First-principles data

According to r²SCAN + spin-orbit coupling, C14H14IN3O3S in P-1 has a spin splitting ΔEVB of 0.00 meV, a valence-band spin-splitting strength αv of 0.00 eV Å, a magnitude of the conduction-band spin splitting of 0.00 meV and a conduction-band spin-splitting coefficient α of 0.00 eV Å.

At the r²SCAN + spin-orbit coupling level, Ag2AuInBr6 in R3 shows a spin splitting ΔEVB of 0.00 meV and a magnitude of the conduction-band spin splitting of 0.00 meV.

According to r²SCAN + spin-orbit coupling, C15H9BF2O3 in P-1 has a spin splitting ΔEVB of 0.00 meV, a valence-band spin-splitting strength αv of 0.00 eV Å, a magnitude of the conduction-band spin splitting of 0.00 meV and a conduction-band spin-splitting coefficient α of 0.00 eV Å.

According to r²SCAN + spin-orbit coupling, Y2(CO3)2(C2O4)·2H2O in Cmcm has a spin splitting ΔEVB of 0.00 meV, a valence-band spin-splitting strength αv of 0.00 eV Å, a magnitude of the conduction-band spin splitting of 0.00 meV and a conduction-band spin-splitting coefficient α of 0.00 eV Å.

At the r²SCAN + spin-orbit coupling level, SrBePF in P4/nmm shows a spin splitting ΔEVB of 0.00 meV, a valence-band spin-splitting strength αv of 0.00 eV Å, a magnitude of the conduction-band spin splitting of 0.00 meV and a conduction-band spin-splitting coefficient α of 0.00 eV Å.

According to r²SCAN + spin-orbit coupling, BaIBr in Pnma has a spin splitting ΔEVB of 0.00 meV, a valence-band spin-splitting strength αv of 0.00 eV Å, a magnitude of the conduction-band spin splitting of 0.00 meV and a conduction-band spin-splitting coefficient α of 0.00 eV Å.

According to r²SCAN + spin-orbit coupling, Pb(IO3)2 in P2_1/c has a spin splitting ΔEVB of 0.00 meV, a valence-band spin-splitting strength αv of 0.00 eV Å, a magnitude of the conduction-band spin splitting of 0.00 meV and a conduction-band spin-splitting coefficient α of 0.00 eV Å.

According to r²SCAN + spin-orbit coupling, BaSiO3 in P2_1/c has a spin splitting ΔEVB of 0.00 meV, a valence-band spin-splitting strength αv of 0.00 eV Å, a magnitude of the conduction-band spin splitting of 0.00 meV and a conduction-band spin-splitting coefficient α of 0.00 eV Å.

According to r²SCAN + spin-orbit coupling, GaSe2 in P1 has a spin splitting ΔEVB of 13 meV, a valence-band spin-splitting strength αv of 0.16 eV Å and a magnitude of the conduction-band spin splitting of 32 meV.

At the r²SCAN + spin-orbit coupling level, Na4HgI4 in I4/m shows a spin splitting ΔEVB of 0.00 meV, a valence-band spin-splitting strength αv of 0.00 eV Å, a magnitude of the conduction-band spin splitting of 0.00 meV and a conduction-band spin-splitting coefficient α of 0.00 eV Å.

At the r²SCAN + spin-orbit coupling level, Na4PoSe in P4/mmm shows a spin splitting ΔEVB of 0.00 meV, a valence-band spin-splitting strength αv of 0.00 eV Å, a magnitude of the conduction-band spin splitting of 0.00 meV and a conduction-band spin-splitting coefficient α of 0.00 eV Å.

According to r²SCAN + spin-orbit coupling, PtGeS in P213 has a spin splitting ΔEVB of 120 meV and a magnitude of the conduction-band spin splitting of 9 meV.

According to r²SCAN + spin-orbit coupling, KS6Br in P-1 has a spin splitting ΔEVB of 0.00 meV, a valence-band spin-splitting strength αv of 0.00 eV Å, a magnitude of the conduction-band spin splitting of 0.00 meV and a conduction-band spin-splitting coefficient α of 0.00 eV Å.

According to r²SCAN + spin-orbit coupling, Li3Cu3Ta2S8 in I222 has a spin splitting ΔEVB of 0.00 meV and a magnitude of the conduction-band spin splitting of 11 meV.

At the r²SCAN + spin-orbit coupling level, Rb3La(PO4)2 in P-3m1 shows a spin splitting ΔEVB of 0.00 meV, a valence-band spin-splitting strength αv of 0.00 eV Å, a magnitude of the conduction-band spin splitting of 0.00 meV and a conduction-band spin-splitting coefficient α of 0.00 eV Å.

According to r²SCAN + spin-orbit coupling, Rb3In3SnO8 in R-3m has a spin splitting ΔEVB of 0.00 meV, a valence-band spin-splitting strength αv of 0.00 eV Å, a magnitude of the conduction-band spin splitting of 0.00 meV and a conduction-band spin-splitting coefficient α of 0.00 eV Å.

According to r²SCAN + spin-orbit coupling, Ca12Bi4PN3 in Im-3m has a spin splitting ΔEVB of 0.00 meV, a valence-band spin-splitting strength αv of 0.00 eV Å, a magnitude of the conduction-band spin splitting of 0.00 meV and a conduction-band spin-splitting coefficient α of 0.00 eV Å.

At the r²SCAN + spin-orbit coupling level, LiBa3SbO6 in R-3c shows a spin splitting ΔEVB of 0.00 meV, a valence-band spin-splitting strength αv of 0.00 eV Å, a magnitude of the conduction-band spin splitting of 0.00 meV and a conduction-band spin-splitting coefficient α of 0.00 eV Å.

According to r²SCAN + spin-orbit coupling, C16H17NSi in P2_1/m has a spin splitting ΔEVB of 0.00 meV, a valence-band spin-splitting strength αv of 0.00 eV Å, a magnitude of the conduction-band spin splitting of 0.00 meV and a conduction-band spin-splitting coefficient α of 0.00 eV Å.

According to r²SCAN + spin-orbit coupling, GeIr2Se5 in P2/m has a spin splitting ΔEVB of 0.00 meV, a valence-band spin-splitting strength αv of 0.00 eV Å, a magnitude of the conduction-band spin splitting of 0.00 meV and a conduction-band spin-splitting coefficient α of 0.00 eV Å.

According to r²SCAN + spin-orbit coupling, C10H17NO in P-1 has a spin splitting ΔEVB of 0.00 meV, a valence-band spin-splitting strength αv of 0.00 eV Å, a magnitude of the conduction-band spin splitting of 0.00 meV and a conduction-band spin-splitting coefficient α of 0.00 eV Å.

According to r²SCAN + spin-orbit coupling, Ca3Mg2Cu2P4 in P-3m1 has a spin splitting ΔEVB of 0.00 meV, a valence-band spin-splitting strength αv of 0.00 eV Å, a magnitude of the conduction-band spin splitting of 0.00 meV and a conduction-band spin-splitting coefficient α of 0.00 eV Å.

According to r²SCAN + spin-orbit coupling, RbKThCl6 in P-31c has a spin splitting ΔEVB of 0.00 meV, a valence-band spin-splitting strength αv of 0.00 eV Å, a magnitude of the conduction-band spin splitting of 0.00 meV and a conduction-band spin-splitting coefficient α of 0.00 eV Å.

According to r²SCAN + spin-orbit coupling, RbAgSO4 in P31c has a spin splitting ΔEVB of 1 meV and a magnitude of the conduction-band spin splitting of 0.00 meV.

At the r²SCAN + spin-orbit coupling level, RbZnScBr6 in P312 shows a spin splitting ΔEVB of 14 meV, a valence-band spin-splitting strength αv of 0.06 eV Å and a magnitude of the conduction-band spin splitting of 0.00 meV.

At the r²SCAN + spin-orbit coupling level, Mg4B6O13 in I-43m shows a spin splitting ΔEVB of 0.00 meV and a magnitude of the conduction-band spin splitting of 0.00 meV.

According to r²SCAN + spin-orbit coupling, Pb6LaO7Br in Cmcm has a spin splitting ΔEVB of 0.00 meV, a valence-band spin-splitting strength αv of 0.00 eV Å, a magnitude of the conduction-band spin splitting of 0.00 meV and a conduction-band spin-splitting coefficient α of 0.00 eV Å.

At the r²SCAN + spin-orbit coupling level, MgBr2 in R-3m shows a spin splitting ΔEVB of 0.00 meV, a valence-band spin-splitting strength αv of 0.00 eV Å, a magnitude of the conduction-band spin splitting of 0.00 meV and a conduction-band spin-splitting coefficient α of 0.00 eV Å.

According to r²SCAN + spin-orbit coupling, AgN3O4 in Pbca has a spin splitting ΔEVB of 0.00 meV, a valence-band spin-splitting strength αv of 0.00 eV Å, a magnitude of the conduction-band spin splitting of 0.00 meV and a conduction-band spin-splitting coefficient α of 0.00 eV Å.

At the r²SCAN + spin-orbit coupling level, CsMgH3 in R-3m shows a spin splitting ΔEVB of 0.00 meV, a valence-band spin-splitting strength αv of 0.00 eV Å, a magnitude of the conduction-band spin splitting of 0.00 meV and a conduction-band spin-splitting coefficient α of 0.00 eV Å.

According to r²SCAN + spin-orbit coupling, Ba7SiO4(BO3)3Br in P6_3mc has a spin splitting ΔEVB of 0.00 meV and a magnitude of the conduction-band spin splitting of 0.00 meV.

According to r²SCAN + spin-orbit coupling, ScPSe2S2 in P-1 has a spin splitting ΔEVB of 0.00 meV, a valence-band spin-splitting strength αv of 0.00 eV Å, a magnitude of the conduction-band spin splitting of 0.00 meV and a conduction-band spin-splitting coefficient α of 0.00 eV Å.